Calculated properties

Rh2NbSn intermetallic in I4/mmm, tetragonal | r2SCAN meta-GGA | mean Bader charge (Rh) -0.78 e | mean Bader charge (Nb) 1.26 e | mean Bader charge (Sn) 0.29 e
AgCN4H4 in P-1, triclinic | r²SCAN+rVV10 | mean Bader charge (Ag) 0.61 e | mean Bader charge (C) 0.34 e | mean Bader charge (N) -0.46 e | mean Bader charge (H) 0.23 e
C6H15Cu6NS5 in P-1 | r²SCAN+rVV10 | mean Bader charge (N) -1.49 e | mean Bader charge (H) 0.05 e | mean Bader charge (Cu) 0.47 e | mean Bader charge (C) 0.02 e | mean Bader charge (S) -0.45 e
CsAg2AtCl2 in P21/m, monoclinic | r²SCAN+rVV10 | mean Bader charge (Cs) 0.86 e | mean Bader charge (Ag) 0.37 e | mean Bader charge (At) -0.21 e | mean Bader charge (Cl) -0.69 e
SrB2Se6 in Cmce | r²SCAN+rVV10 | mean Bader charge (Sr) 1.57 e | mean Bader charge (B) 0.87 e | mean Bader charge (Se) -0.55 e
Mg4Rh2Ag intermetallic in R-3m, rhombohedral | r2SCAN meta-GGA | mean Bader charge (Mg) 1.51 e | mean Bader charge (Rh) -2.56 e | mean Bader charge (Ag) -0.92 e
Cr5Rh6Al in Immm | r2SCAN meta-GGA | mean Bader charge (Cr) 0.85 e | mean Bader charge (Rh) -1.04 e | mean Bader charge (Al) 2.00 e
Rh6PtSn intermetallic in C2/m, monoclinic | r2SCAN meta-GGA | mean Bader charge (Rh) -0.09 e | mean Bader charge (Pt) -0.32 e | mean Bader charge (Sn) 0.88 e
cesium bismuth magnesium iodide (CsBiMgI6) in P312, trigonal | r²SCAN+rVV10 | mean Bader charge (Cs) 0.84 e | mean Bader charge (Bi) 1.22 e | mean Bader charge (Mg) 1.68 e | mean Bader charge (I) -0.62 e
VCr2Ge in Ama2 | r2SCAN meta-GGA | mean Bader charge (V) 0.69 e | mean Bader charge (Cr) 0.21 e | mean Bader charge (Ge) -1.12 e
antimony(V) fluoride (SbF5) in C2/c, monoclinic | r²SCAN+rVV10 | mean Bader charge (Sb) 3.38 e | mean Bader charge (F) -0.68 e
scandium palladium germanide (Sc2PdGe2) in P4/mbm, tetragonal | r2SCAN meta-GGA | mean Bader charge (Sc) 1.52 e | mean Bader charge (Pd) -0.99 e | mean Bader charge (Ge) -1.03 e